First-principles data

With r2SCAN+U+rVV10, we obtain for C7H14MnO12 (P-1) a paramagnetic Curie temperature θ_p of -8.2 K.